AgBiCr$_{2}$O$_{8}$ (I-4, No. 82) | r2SCAN meta-GGA | largest electrons' part of the Pockels coefficient 2.29 pm/V